Calculations on Hf4GaC2Sb (space group P-6m2) with DFT-r2SCAN yield a mean atoms-in-molecules (AIM) charge on Hf of 1.68 e, a mean atoms-in-molecules (AIM) charge on Ga of -1.10 e, a mean atoms-in-molecules (AIM) charge on C of -2.27 e and a mean atoms-in-molecules (AIM) charge on Sb of -1.05 e.
With r2SCAN+rVV10 with HSE06 band edges, we obtain for a fluorine-site vacancy in C18H6F6N2O4 (space group P21/c) (site 4e at 0.33 0.02 0.72, in equilibrium with the phases into which the crystal would decompose) (remark: further charges may be stable) a formation energy ΔE_f with the Fermi level at the center of the bandgap of 1.44 eV.